* Sr2Au2Sb in Immm: r2SCAN+rVV10 (remark: metallic, and in good metals electrons carry most of the heat) B/G 2.93, longitudinal elastic wave velocity (v<sub>l</sub>) 3.07 km s⁻¹, sound velocity v<sub>T</sub> (shear mode) 1.49 km s⁻¹, Debye sound velocity v<sub>D</sub> 1.67 km s⁻¹, Debye temperature 166 K, amorphous limit of the lattice thermal conductivity 0.37 W m⁻¹ K⁻¹